First-principles data

r2SCAN+rVV10 gives Ni2PdCuIn8 in P422 a conventional cell volume of 225.8 Å³ and a number of formula units Z of 1.
r2SCAN+rVV10 gives Cu3WSe5 in P-3 a conventional cell volume (72 atoms) of 1482 Å³.
r2SCAN+rVV10 predicts that Li4TeI2 in R-3m, #166 has a conventional cell volume (hexagonal axes) of 587.4 Å³ and a number of formula units Z of 3.
LDA gives the Ir-Cu-Zn compound Ir2CuZn in P4mm, #99 (remark: doubtful: it relaxed to a cell whose proportions differ from the given one's by over 8%) a conventional cell volume of 51.02 Å³ and a number of formula units Z of 1.
r2SCAN predicts that the strontium rhodium copper antimonide Sr2Rh3CuSb4 in P-4m2, #115 has a conventional cell volume (Z = 1) of 222.4 Å³ and a volume per atom of 22.24 Å³.
r2SCAN predicts that the Y-Zn-Al compound Y2ZnAl in Imm2, #44 has a conventional cell volume (8 atoms) of 185.0 Å³.
r2SCAN+rVV10 predicts that hexagonal Ge2Sb2Te5 in P-3m1 has a conventional cell volume of 272.1 Å³ and a number of atoms in the cell of 9.
r2SCAN predicts that the Ba-Sr-Pd compound Ba2SrPd2 in P4/mbm, #127 has a conventional cell volume of 332.2 Å³ and a number of atoms in the cell of 10.
LDA gives the Mo-Ni-In compound MoNi6In in P4/mmm, #123 a conventional cell volume of 92.96 Å³ and a number of formula units Z of 1.
PET-OMat-S (machine-learned potential) gives B2 rhodium aluminide in Pm-3m, #221 a conventional cell volume (Z = 1) of 27.02 Å³ and a volume per atom of 13.51 Å³.
optB88-vdW gives Ag (metallic silver) a conventional cell volume of 70.18 Å³, a number of atoms in the cell of 4 and a volume per atom of 17.55 Å³.
PBE gives Pb3HfSn2O9 in Cmmm a conventional cell volume (Z = 2) of 424.7 Å³.